Compound, Space group, Method, θD from elastic constants [K]
rhombohedral Mg₂LuSbO₆, No. 146, r2SCAN, 556.8
RbAuF6, R-3m, HSE06, 139.9
La4Al3Ga, C2/m, PBEsol, 274.8
tetragonal CdCu₂I₄, No. 121, GFN1-xTB (tight binding), 147.6